Task: estimate the r2SCAN+U result for Tl2NpI2Br4 (C2/m).
Answer: cell volume V (Z = 2) 702.2 Å³

Q: What does MACE-MPA-0+D3(BJ) (machine-learned potential) give for AgInSnTe2Se2 (#1)?
A: The unit cell volume is 213.1 Å³, the number of formula units Z is 1 and the volume per atom is 30.44 Å³.

Task: estimate the SevenNet-0 (machine-learned potential) result for Ba2CrNbSO5 (#107) (remark: not the ground state).
Answer: unit cell volume 303.6 Å³ and number of atoms in the cell 20

Task: estimate the DFT (PBEsol) result for tantalum phosphide (TaP) (#63).
Answer: volume of the unit cell 119.5 Å³ and number of formula units Z 4

Q: What does PET-OMat-S (machine-learned potential) give for Hf5ZrRu6 (#65)?
A: The volume of the conventional unit cell is 410.9 Å³ and the number of formula units Z is 2.

Q: What does DFT (PBEsol) give for CsKH2 (#160)?
A: The unit cell volume (hexagonal axes) is 308.3 Å³, the number of formula units Z is 3 and the volume per atom is 25.69 Å³.

Q: What does r2SCAN+rVV10 give for Ru3Ga2Sb5 (#139)?
A: The unit-cell volume is 785.2 Å³, the number of formula units Z is 4 and the volume per atom is 19.63 Å³.

Q: What does r2SCAN+rVV10 give for AlB2N3 (#193)?
A: The unit-cell volume (Z = 2) is 131.8 Å³ and the volume per atom is 10.98 Å³.